Task: estimate the PBE result for La2SbP (space group P4/mmm).
Answer: excess enthalpy over a mechanical mixture of Fm-3m LaP and Fm-3m LaSb 92.55 meV per atom